formula & space group & case & functional & remark & formation enthalpy [eV/atom] \\
\hline
C2H8CoMoN2O4 & P21/c, monoclinic & - & r²SCAN+rVV10 & - & -0.79 \\
ScSeS & P-1 & - & r²SCAN & - & -1.70 \\
ordered Ag3Sn4.5Ge0.5P6 & I-4, tetragonal & - & r²SCANh & - & -0.04 \\
SrPtCuSb2 & P4/nmm, tetragonal & - & r²SCAN & - & -0.70 \\
CaMg4Au & Pmma, orthorhombic & - & r²SCAN & - & -0.34 \\
YNi4Ge & Cmmm, orthorhombic & - & DFT-LDA & - & -0.57 \\
La2Ni7Ga12 & P-6, hexagonal & - & r²SCAN & - & -0.48 \\
Ge2Te3 & C2/c & - & r²SCAN+rVV10 & - & -0.04 \\
CoGe & P63/mmc & started as P63/mmc & HSE & doubtful: it includes the strain energy of another functional's geometry & 0.14 \\
ordered In0.625Ga0.375Sb & R3m, rhombohedral & - & GGA-PBEsol & - & -0.07 \\
Hf4Nb4Ni3Pd & I4mm, tetragonal & - & GGA-PBEsol & - & -0.26 \\
FeB2O4 & I-4, tetragonal & - & HSE & - & -2.22 \\
CuAg2NbS3Te & Cc & - & optPBE-vdW & doubtful: it includes the strain energy of another functional's geometry & -0.51 \\
Cu2MgGeSe4 & I-42m, tetragonal & - & r²SCAN & - & -0.58 \\
In3Se4 & R-3m, rhombohedral & - & optB88-vdW & doubtful: it includes the strain energy of another functional's geometry & -0.54 \\
ZrPtPdZn & Imm2 & - & r²SCAN & - & -0.82 \\
SnZn3Se2STe & Cm, monoclinic & - & r²SCAN & - & -0.58 \\
Ac2Zn6Si3 & P-62m, hexagonal & - & r²SCAN & - & -0.41 \\
CsNa2H3 & Immm, orthorhombic & - & RPA@r²SCAN & - & -0.30 \\
Pt2AgNiSi4 & Pm, monoclinic & - & LAK & doubtful: it includes the strain energy of another functional's geometry & -0.18 \\
Gd2Ni7 & R-3m & - & r²SCAN & - & -0.31 \\
TeO2Br2 & P4/mmm & - & mBEEF & - & -0.57 \\
ScYN2 & P2/m & - & r²SCAN & - & -2.06 \\
ordered W1.5Mo1.5Al & R32, rhombohedral & - & GGA-PBEsol & - & -0.16 \\
ordered Mg0.5Cd0.5S & R-3m, rhombohedral & - & GGA-PBEsol & - & -0.78 \\
CuHgF8 & P-1, triclinic & - & r²SCAN & - & -1.08 \\
TaVW & Imma, orthorhombic & - & r²SCAN & - & -0.14 \\
N2IBrCl2 & P-1 & - & r²SCAN+D3(BJ) & - & -0.22 \\
MgCoZn & P4122, tetragonal & - & r²SCAN & - & -0.08 \\
Fe2HfAl & Fm-3m, cubic & - & r²SCAN & - & -0.17 \\
Sc4MgRu & P4/mmm, tetragonal & - & r²SCAN & - & -0.24 \\
SnHgSe2 & P63mc & - & DFT-LDA & - & -0.21 \\